Simulation summary

SevenNet-0 (machine-learned potential) predicts that KB2BiO6 [P-1, #2] has a unit-cell volume of 141.5 Å³ and a number of atoms in the cell of 10. r²SCAN predicts that the Ba-Lu-Pt compound BaLuPt2 [Pmmn, #59] has a conventional cell volume (Z = 2) of 203.5 Å³. r²SCAN gives KOCN [P-3m1, #164] a volume of the unit cell of 158.0 Å³ and a number of atoms in the cell of 8. r2SCAN+rVV10 gives rubidium copper tantalum selenide (RbCu2TaSe4) [Ama2, #40] a unit cell volume (32 atoms) of 831.7 Å³. r²SCAN gives Y4O4S3 [Amm2, #38] a cell volume V (22 atoms) of 372.0 Å³. PET-OMat-S (machine-learned potential) predicts that Mg4Se3S [P63mc] has a volume of the conventional unit cell of 414.7 Å³ and a number of atoms in the cell of 16. r²SCAN predicts that the La-Ir-Ga compound LaIr3Ga2 [P6/mmm, #191] has a unit cell volume (Z = 1) of 106.0 Å³. r²SCAN gives cesium terbium copper selenide (CsTb2CuSe4) [Cmcm, #63] a unit cell volume (32 atoms) of 879.4 Å³. PET-OMAD-S (machine-learned potential) predicts that the Mg-Au-Ga compound MgAuGa [F-43m, #216] has a unit cell volume (12 atoms) of 236.1 Å³. MACE-MPA-0 (machine-learned potential) predicts that lithium niobium oxide (LiNbO3) [C2/m, #12] has a conventional cell volume (20 atoms) of 253.3 Å³. r²SCAN predicts that La2Si4CN6 [Pnma] has a unit cell volume of 645.8 Å³ and a number of formula units Z of 4. GGA-PBEsol predicts that wurtzite AlSb has a cell volume (4 atoms) of 117.3 Å³. r2SCAN+rVV10 gives LuTh5Bi3 [I4/mmm] a cell volume V (36 atoms) of 1111 Å³. r²SCAN predicts that OsNF2 [Cc, #9] has a unit cell volume of 207.5 Å³ and a number of atoms in the cell of 16. r²SCAN predicts that NaLa12Sn2VO24 [R-3, #148] has a cell volume V (hexagonal axes) of 2017 Å³, a number of formula units Z of 3 and a volume per atom of 16.81 Å³. GGA-PBEsol predicts that rock-salt InN [Fm-3m, #225] has a unit cell volume of 99.96 Å³ and a number of atoms in the cell of 8. GGA-PBEsol predicts that MgNb2O5 [Cmcm] has a conventional cell volume (Z = 4) of 393.4 Å³. BLYP predicts that gallium aluminum nitride (GaAlN2) [P3m1, #156] has a conventional cell volume of 46.10 Å³ and a number of atoms in the cell of 4. HSE06 predicts that Sb2SiO5 [Cmc2_1, #36] (remark: doubtful: it relaxed to a cell whose proportions differ from the given one's by over 8%) has a unit cell volume (Z = 4) of 444.8 Å³ and a volume per atom of 13.90 Å³. GGA-PBE gives gallium aluminum oxide (GaAl3O6) [R3, #146] a unit cell volume (hexagonal axes) of 272.1 Å³, a number of formula units Z of 3 and a volume per atom of 9.070 Å³. LDA predicts that 1T-HfSe2 has a volume of the conventional unit cell (3 atoms) of 69.85 Å³. r2SCAN+rVV10+SOC predicts that Lu2Si2O7 [C2/m, #12] has a cell volume of 273.4 Å³ and a number of atoms in the cell of 22. MACE-MPA-0 (machine-learned potential) gives lithium iron nickel oxide (Li2FeNi3O8) [R-3m, #166] a unit-cell volume (hexagonal axes) of 411.1 Å³, a number of atoms in the cell of 42 and a volume per atom of 9.789 Å³. r²SCAN gives cesium copper phosphide (Cs2CuP) [Cmcm, #63] a unit cell volume (Z = 4) of 528.3 Å³.